{"compound": "orthorhombic Zr₃Fe₂Co", "space_group": "Cmmm, orthorhombic", "method": "r²SCAN", "lightness (L*)": 77, "a* value": -1, "b*": 2, "metric chroma C*_ab": 2}
{"compound": "orthorhombic CaSn₂", "space_group": "Cmmm, orthorhombic", "method": "r²SCAN", "lightness (L*)": 89, "a* value": 0.00, "b*": 3, "metric chroma C*_ab": 3}
{"compound": "orthorhombic Mg₈Au₂In", "space_group": "Imm2, orthorhombic", "method": "r²SCAN", "lightness (L*)": 91, "a* value": 0.00, "b*": 2, "metric chroma C*_ab": 2}
{"compound": "hexagonal Mg₂Zn", "space_group": "P-62m, hexagonal", "method": "r²SCAN", "lightness (L*)": 94, "a* value": 0.00, "b*": 0.00, "metric chroma C*_ab": 0.00}
{"compound": "cubic Hf₃Zn₃C", "space_group": "Fd-3m, cubic", "method": "r²SCAN", "lightness (L*)": 76, "a* value": 2, "b*": 4, "metric chroma C*_ab": 4}
{"compound": "FeB-type HfB", "method": "r²SCAN", "lightness (L*)": 71, "a* value": 0.00, "b*": 1, "metric chroma C*_ab": 1}
{"compound": "tetragonal Sr₂AuZn₄Al₃", "space_group": "P-4m2, tetragonal", "method": "r²SCAN", "lightness (L*)": 84, "a* value": -2, "b*": 10, "metric chroma C*_ab": 11}
{"compound": "orthorhombic Y₄SbSe₃", "space_group": "Cmmm, orthorhombic", "method": "r2SCAN+rVV10", "lightness (L*)": 52, "a* value": 10, "b*": -3, "metric chroma C*_ab": 10}